Within DFT (PBEsol), Ca2ZrSnP3N [Pm] is found to have a unit cell volume (Z = 1) of 158.4 Å³.
intermetallic Cu₂ZrSn [Fm3̄m] was studied in r2SCAN meta-GGA, where its unit cell volume equals 262.7 Å³ and its number of formula units Z equals 4.
Within MACE-MPA-0 (machine-learned potential), intermetallic Nb₁₀AgAu [C2/m] is found to have a unit cell volume (Z = 2) of 434.1 Å³ and a volume per atom of 18.09 Å³.
potassium lutetium gold iodide (K₂LuAuI₆) [Fm3̄m] was studied in DFT (PBEsol), where its unit cell volume (Z = 4) equals 1608 Å³.